- Ir₃Co₃Mo₄ (P3m1): MACE-MPA-0 (machine-learned potential) cell volume (10 atoms) 139.4 Å³
- ordered Al₀.₂₅Ga₀.₇₅Se₀.₅S₀.₅ (Pm): PET-OMat-S+D3(BJ) (machine-learned potential) cell volume 184.1 Å³, number of atoms in the cell 8
- Cs2Al2P2S (C2/m): r2SCAN meta-GGA cell volume (Z = 2) 391.7 Å³, volume per atom 27.98 Å³
- strontium sulphide (SrS) (R3m): vdW-DF-cx cell volume (hexagonal axes, 12 atoms) 324.5 Å³, volume per atom 27.04 Å³
- Nb₂TiSrO₈ (C2/m): HSE06 hybrid DFT cell volume (Z = 2) 380.7 Å³
- SnGe2O6 (C2): DFT (PBE) cell volume 387.9 Å³, number of atoms in the cell 18
- AgNTe₂ (Cmmm): r²SCAN+rVV10 cell volume (Z = 4) 486.4 Å³
- C54 TiGe2 (Fddd): GAM cell volume 365.8 Å³, number of atoms in the cell 24
- Al₂InNAs₂ (I4̄m2): DFT-LDA cell volume 221.8 Å³, number of atoms in the cell 12, volume per atom 18.49 Å³
- TiSc₅N₆ (P3̄m1): PET-OMat-S (machine-learned potential) cell volume (12 atoms) 133.8 Å³
- V2MoO6 (P42/mnm): r2SCAN meta-GGA cell volume 185.8 Å³, number of formula units Z 2, volume per atom 10.32 Å³
- ordered ZnS₀.₅Se₀.₅ (P3m1): DFT (PBEsol) cell volume 166.5 Å³, number of atoms in the cell 8